Formula, Space group, Case, Method, Result
SrAlSiN3, #4, n-type carriers, HSE06+SOC, peak thermoelectric power factor per relaxation time at 300 K 18 ×10¹⁰ W/(m K² s); peak thermoelectric power factor per relaxation time at 600 K 41 ×10¹⁰ W/(m K² s); peak thermoelectric power factor per relaxation time at 900 K 63 ×10¹⁰ W/(m K² s)
AlLa3Y2, #123, same cell size and shape as MgLa3Y2, mBEEF, average DOS within approximately ±0.2 eV of the Fermi level 1.315 states/eV per atom